1. Pb₇SnTe₈ (space group P1̄), neutral Pb vacancy defect (Vac_Pb): r2SCAN+rVV10 vacancy-induced Δμ_tot 0.00 μB
2. Co3OF5 (space group P-1): r2SCAN+U n-type DOS effective mass 8.2 m₀, CB effective density of states at room temperature 5.9e+20 per cm³, energy separation to the next conduction band of the same spin 0.08 eV, spin splitting between the conduction band edges 2.18 eV, hole effective mass 15 m₀, m*_DOS,h 8.9 m₀
3. LaNb2O6 (space group C2/m): DFT (r2SCAN) bulk modulus K 134 GPa
4. In2SiSe5 (space group Pc): r2SCAN+rVV10 crystal density 4.83 g/cc, formation energy with respect to competing phases 8 meV atom⁻¹, cohesive energy Ec 3.55 eV/atom
5. NNa₅O₄W (space group Cmc2₁), (110) facet, half a layer of Na termination above N, O, half a layer of Na and NaWO: DFT (r2SCAN) E − E_VBM of occupied surface states 0.33 eV, empty surface state depth below EC 0.66 eV, direction-averaged surface stress (tensile positive) 0.1 N/m
6. Ca3Cu8Sn4 (space group P63mc): DFT (r2SCAN) density of states at the Fermi energy including spin-orbit interaction 0.37 per eV per atom
7. C14H26CuO20S2 (space group P-1): r2SCAN+rVV10 energy above the ground-state hull 116 meV atom⁻¹, cohesive energy Ec 4.53 eV/atom, crystal density 1.86 g/cc
8. V3PdAu (space group I4mm): r2SCAN with spin–orbit coupling anisotropy constant K 0.96 MJ/m³, magnetocrystalline anisotropy energy 0.22 meV per magnetic atom
9. Ba2H2O2ClBr (space group P3m1): DFT-PBEsol lowest zone-center optical phonon frequency (negative if imaginary) 22.53 cm^-1, ⟨ε∞⟩ 2.999, n_avg (long-wavelength limit, mean over directions) 1.732, optical anisotropy Δn (ne − no) -0.014
10. ordered PdGe₀.₅Si₀.₅ (space group P2₁/m): DFT (r2SCAN) product of resistivity and electron mean free path along the least favourable axis 19.0 ×10⁻¹⁶ Ω m²
11. CePa₂Rb₃Te₆ (space group C2/m): hybrid DFT (HSE06) calculated electronic band gap 0.00 eV
12. TaWZn₄ (space group F4̄3m): DFT (r2SCAN) unscreened intraband plasma energy 3.62 eV, lowest plasmon energy 17.37 eV, solar absorptance at zero transmittance 47 %, luminous transmittance of a 10 nm thick film 23 %, average interband ε₂ between 800 and 2500 nm 29
13. BaLaO₆RuSr (space group R3), -1.5% [112̄0] uniaxial strain: DFT-PBEsol (remark: not the ground state) net magnetization 0.30 Bohr magnetons per atom
14. ScAlCO (space group R-3m): PBE0 heat of formation -1.85 eV/atom
15. rutile germanium dioxide (space group P4₂/mnm), H–vacancy defect pair (Hᵢ–Vac_Ge): hybrid DFT (HSE06) (remark: v_Ge–H_i can rearrange into a lower defect; v_Ge(-4) may not be converged; v_Ge can rearrange into a lower defect) pair binding energy (isolated defects minus complex) for (Vac_Ge-Hᵢ)[−3] from Vac_Ge[−4] + Hᵢ[+1] 3.46 eV
16. amorphous Si94B6 oxide: r2SCAN+rVV10 (remark: a learned potential made the glass) volumetric mass density 2.21 g/cc